First-principles data

Stillinger-Weber (force field) predicts that ZnCd4S4Se [R3m] has a unit-cell volume (hexagonal axes) of 732.6 Å³, a number of formula units Z of 3 and a volume per atom of 24.42 Å³.

r²SCAN+rVV10 gives Al2MgTe2S2 [R-3m] a unit cell volume (hexagonal axes) of 547.5 Å³, a number of atoms in the cell of 21 and a volume per atom of 26.07 Å³.

GGA-PBEsol predicts that HfNbCSb [P-3m1] has a unit cell volume (8 atoms) of 129.5 Å³.

r²SCAN predicts that brannerite-type ZnV2O6 [C2/m] has a unit cell volume (18 atoms) of 200.3 Å³.